r²SCAN gives a H interstitial in tetragonal MgBeSn<sub>2</sub>P<sub>4</sub> (I-4) (remark: may include the filling of a band) an E<sub>bind</sub> (single H interstitial) of -1.47 eV.
r²SCAN gives interstitial H in Ni6CuGe (Fm-3m) an E<sub>bind</sub> (single H interstitial) of 0.19 eV, an excess volume of the cell with one added H atom over the pristine cell of 2.0 Å3, a change in total magnetic moment of the cell on adding one H atom of -0.55 Bohr magnetons and a decrease in total magnetic moment on adding one H atom of 0.55 Bohr magnetons.
r²SCAN gives interstitial H in Zr2AlN (P63/mmc) an E<sub>bind</sub> (single H interstitial) of 0.26 eV, an excess volume of the cell with one added H atom over the pristine cell of -0.4 Å3 and a change in total magnetic moment of the cell on adding one H atom of 0.00 Bohr magnetons.
r²SCAN predicts that the hydrogen interstitial (Hᵢ) in hexagonal ErCu₄Al (P-6m2, #187) (remark: 4f moments left out) has an E<sub>bind</sub> (single H interstitial) of 0.27 eV, an excess volume of the cell with one added H atom over the pristine cell of 1.8 Å3 and a change in total magnetic moment of the cell on adding one H atom of 0.00 Bohr magnetons.